First-principles data

crystal & space group & theory & remark & result \\
\hline
Ta3VP4 & P63/mmc & r2SCAN meta-GGA & - & density 9.62 g/cm³; energy above competing phases 13 meV/atom; cohesive energy 6.25 eV/atom; states at Fermi level 0.14 per eV per atom \\
a-In₀.₀₅Ge₀.₀₉Sb₀.₂₃Se₀.₆₃ & - & r2SCAN+rVV10 & a learned potential made the glass & density 4.95 g/cm³ \\
a-Sn₀.₀₆Ge₀.₂₈Se₀.₆₆ & - & r2SCAN+rVV10 & a learned potential made the glass & density 4.324 g/cm³; Young's modulus 16.084 GPa; mean coordination 2.657; mean bond length 2.424 Å; formation energy -0.222 eV/atom \\
La₂Pt₄Ge₃As & P4̄m2, No. 115 & r2SCAN meta-GGA & - & density 11.4 g/cm³ \\
La2PtCuSn4 & Amm2 & r2SCAN meta-GGA & - & density 8.43 g/cm³ \\
a-Sn₀.₆₉Si₀.₂₃In₀.₀₈O₁.₉₆ & - & r2SCAN+rVV10 & a learned potential made the glass & density 5.48 g/cm³ \\
Zr₆Mn₇ & C2/m, No. 12 & r2SCAN meta-GGA & - & density 6.62 g/cm³; energy above competing phases 36 meV/atom; cohesive energy 4.47 eV/atom; states at Fermi level 0.95 per eV per atom \\
CaLaMgTaO₆ & Pc, No. 7 & r2SCAN+rVV10 & - & density 6.54 g/cm³; energy above competing phases -25 meV/atom; cohesive energy 6.81 eV/atom \\